DFT results

According to r2SCAN, tetragonal Al2InZr in P4/mmm, no. 123 has a modulus of the indium nuclear quadrupole coupling e²Qq/h of 175 MHz, a maximum indium nuclear quadrupole resonance (NQR) frequency of 29.2 MHz, an EFG tensor eigenvalue V_zz for Al of 2.32 ×10²¹ V/m², an EFG asymmetry parameter η at the Al site of 0.14, a modulus of the aluminum nuclear quadrupole coupling e²Qq/h of 8.24 MHz and a maximum aluminum nuclear quadrupole resonance (NQR) frequency of 2.46 MHz. According to r2SCAN, orthorhombic CoHf3Zr in Cmmm, no. 65 has a modulus of the cobalt nuclear quadrupole coupling e²Qq/h of 42.3 MHz and a maximum cobalt nuclear quadrupole resonance (NQR) frequency of 9.02 MHz.